Calculated properties

Crystal  Space group  Functional  Conventional cell volume (20 atoms) [Å³]
KRbNaHoF6  P4/nmm  PBEsol  354.1